First-principles data

* Co6CuAg (space group Pmm2), at 7.5 GPa: PBEsol+DMFT electronic heat capacity coefficient γ 239.68 mJ/(mol K²)
* ScCd2Sn (space group P4/mmm): DFT-r2SCAN energy above hull 0.0 meV/atom, cohesive energy 2.72 eV/atom, states at Fermi level 0.31 per eV per atom, unenhanced Sommerfeld coefficient 2.96 mJ/(mol K²), density 7.42 g/cm³, formation energy with spin-orbit coupling -0.359 eV/atom
* V6O (space group P-31m), cell parameters taken from Fe6O: PBEsol+DMFT electronic heat capacity coefficient γ 31.171 mJ/(mol K²)
* amorphous germanium-arsenic-selenium (31 at.% Ge, 28 at.% As and 41 at.% Se): r2SCAN+rVV10 (remark: a learned potential made the glass) vibrational entropy at 300 K 4.65 k_B per atom, zero-point energy 28.4 meV/atom
* Sc3RhGa3Si2(10-10) slab (space group P-62m), 5.7-Å-thick slab: PBEsol+DMFT electronic heat capacity coefficient γ 14.004 mJ/(mol K²)
* RuIr3O8 (space group Immm): DFT-r2SCAN vibrational entropy (50 K) 7 J/(mol K), vibrational entropy (100 K) 35 J/(mol K), vibrational entropy (200 K) 109 J/(mol K), vibrational entropy (298 K) 180 J/(mol K), vibrational entropy (600 K) 349 J/(mol K), vibrational entropy (1000 K) 492 J/(mol K)
* Y6SbTe3Se2 (space group C2/m): r2SCAN+rVV10 energy above hull 37 meV/atom, cohesive energy 5.19 eV/atom, states at Fermi level 0.43 per eV per atom, unenhanced Sommerfeld coefficient 12.1 mJ/(mol K²), density 6.06 g/cm³, formation energy with spin-orbit coupling -1.700 eV/atom
* Ba2IrCuS5O (space group Cm): PBEsol+DMFT electronic heat capacity coefficient γ 8.61 mJ/(mol K²)
* Sc4NiAu2Zn (space group R-3m): DFT-r2SCAN energy above hull 32 meV/atom, cohesive energy 4.27 eV/atom, states at Fermi level 0.58 per eV per atom, unenhanced Sommerfeld coefficient 10.96 mJ/(mol K²), density 7.93 g/cm³, formation energy with spin-orbit coupling -0.658 eV/atom
* Pt7InGe2Bi2 (space group I4/mmm): DFT-r2SCAN energy above hull 60 meV/atom, cohesive energy 4.90 eV/atom, states at Fermi level 0.51 per eV per atom, unenhanced Sommerfeld coefficient 14.4 mJ/(mol K²), density 14.16 g/cm³, formation energy with spin-orbit coupling -0.299 eV/atom
* Cu3Mg2TaO6 (space group C2/m): a learned potential, quasi-harmonic to first order, at constant pressure, without any electrons' part, on a structure that the potential relaxed and DFT didn't heat capacity at constant pressure at 300 K by a learned potential 233 J/(mol K)
* LaMg6Cu2 (space group P4/mmm): DFT-r2SCAN energy above hull 46 meV/atom, cohesive energy 2.52 eV/atom, states at Fermi level 0.55 per eV per atom, unenhanced Sommerfeld coefficient 11.61 mJ/(mol K²), density 3.49 g/cm³
* VRu2MoN4 (space group P-3m1): PBEsol+DMFT electronic heat capacity coefficient γ 19.984 mJ/(mol K²)
* Ni3InGe2 (space group P6/mmm): DFT-r2SCAN energy above hull 0.0 meV/atom, cohesive energy 4.29 eV/atom, states at Fermi level 0.27 per eV per atom, unenhanced Sommerfeld coefficient 3.84 mJ/(mol K²), density 8.20 g/cm³
* Zr2NbPd (space group P4/mmm): DFT-r2SCAN energy above hull 40 meV/atom, cohesive energy 5.81 eV/atom, states at Fermi level 0.78 per eV per atom, unenhanced Sommerfeld coefficient 7.36 mJ/(mol K²), density 8.20 g/cm³
* Ca3RhZn8 (space group R3m): DFT-r2SCAN energy above hull 101 meV/atom, cohesive energy 2.21 eV/atom, states at Fermi level 0.41 per eV per atom, unenhanced Sommerfeld coefficient 11.6 mJ/(mol K²), density 5.91 g/cm³
* La12Co5Ni (space group C2/m): r2SCAN+rVV10 energy above hull 120 meV/atom, cohesive energy 4.43 eV/atom, states at Fermi level 0.96 per eV per atom, unenhanced Sommerfeld coefficient 40.7 mJ/(mol K²), density 6.20 g/cm³
* NbCr4Ga (space group F-43m): DFT-r2SCAN energy above hull 307 meV/atom, cohesive energy 3.71 eV/atom, states at Fermi level 0.40 per eV per atom, unenhanced Sommerfeld coefficient 5.70 mJ/(mol K²), density 7.84 g/cm³
* Zr3NiIr2Zn3 (space group P-62m): DFT-r2SCAN energy above hull 39 meV/atom, cohesive energy 5.14 eV/atom, states at Fermi level 0.66 per eV per atom, unenhanced Sommerfeld coefficient 13.95 mJ/(mol K²), density 10.2 g/cm³, formation energy with spin-orbit coupling -0.650 eV/atom
* Hf4TiRh3 (space group Pmmm): DFT-r2SCAN energy above hull 49 meV/atom, cohesive energy 6.48 eV/atom, states at Fermi level 0.66 per eV per atom, unenhanced Sommerfeld coefficient 12.40 mJ/(mol K²), density 12.55 g/cm³, formation energy with spin-orbit coupling -0.681 eV/atom
* Ag7Te (space group Fm-3m): DFT-r2SCAN energy above hull 116 meV/atom, cohesive energy 2.72 eV/atom, states at Fermi level 0.25 per eV per atom, unenhanced Sommerfeld coefficient 4.80 mJ/(mol K²), density 9.77 g/cm³, formation energy with spin-orbit coupling 0.080 eV/atom
* Sr3Ga4Sn4 (space group Immm): DFT-r2SCAN energy above hull 87 meV/atom, cohesive energy 3.17 eV/atom, states at Fermi level 0.32 per eV per atom, unenhanced Sommerfeld coefficient 8.4 mJ/(mol K²), density 5.50 g/cm³, formation energy with spin-orbit coupling -0.460 eV/atom
* Sr2LaPd9 (space group P63/mmc): DFT-r2SCAN energy above hull 4 meV/atom, cohesive energy 4.33 eV/atom, states at Fermi level 0.53 per eV per atom, unenhanced Sommerfeld coefficient 14.9 mJ/(mol K²), density 9.14 g/cm³
* V5CrGe2 (space group P-4m2): DFT-r2SCAN energy above hull 8 meV/atom, cohesive energy 4.66 eV/atom, states at Fermi level 0.96 per eV per atom, unenhanced Sommerfeld coefficient 18.16 mJ/(mol K²), density 7.16 g/cm³
* Fe3SnGe2 (space group P6/mmm): r2SCAN, harmonic, at constant volume harmonic heat capacity at 298 K by r2SCAN 139.8 J/(mol K)
* CaVCrB6 (space group Imm2): PBEsol+DMFT electronic heat capacity coefficient γ 10.881 mJ/(mol K²)
* Sr3Pd4Zn2 (space group C2/m): DFT-r2SCAN energy above hull 9 meV/atom, cohesive energy 3.37 eV/atom, states at Fermi level 0.43 per eV per atom, unenhanced Sommerfeld coefficient 9.09 mJ/(mol K²), density 6.57 g/cm³
* beta-ZrSi (space group Cmcm): PET-OMAD-S (machine-learned potential) lowest optical phonon at the zone centre (negative if imaginary) 150.9 cm⁻¹, mean linear thermal expansion coefficient at 300 K 8.429 10⁻⁶/K, mean Grüneisen parameter at 300 K 1.589, heat capacity at constant pressure at 300 K 44.52 J/(mol K), entropy at 298.15 K 49.16 J/(mol K) [lab value: ZrSi (phase not stated): linear thermal expansion coefficient = 8.3 10⁻⁶/K]
* CaMgAu6 (space group P4/mmm): DFT-r2SCAN energy above hull 75 meV/atom, cohesive energy 3.48 eV/atom, states at Fermi level 0.33 per eV per atom, unenhanced Sommerfeld coefficient 6.32 mJ/(mol K²), density 14 g/cm³, formation energy with spin-orbit coupling -0.447 eV/atom
* Ag2TaBr8 (space group P2/m): r2SCAN+rVV10 energy above hull 52 meV/atom, cohesive energy 3.10 eV/atom, states at Fermi level 0.14 per eV per atom, unenhanced Sommerfeld coefficient 3.6 mJ/(mol K²), density 5.40 g/cm³, formation energy with spin-orbit coupling -0.687 eV/atom
* Ag3Sn2Ge3P6 (space group I-43m): DFT-r2SCAN isochoric heat capacity (50 K) 106 J/(mol K), isochoric heat capacity (100 K) 196 J/(mol K), isochoric heat capacity (200 K) 286 J/(mol K), isochoric heat capacity (298 K) 316 J/(mol K), isochoric heat capacity (600 K) 340 J/(mol K), isochoric heat capacity (1000 K) 346 J/(mol K)
* ZrAu9 (space group C2/m): DFT-r2SCAN energy above hull 23 meV/atom, cohesive energy 3.86 eV/atom, states at Fermi level 0.35 per eV per atom, unenhanced Sommerfeld coefficient 8.2 mJ/(mol K²), density 17.34 g/cm³, formation energy with spin-orbit coupling -0.218 eV/atom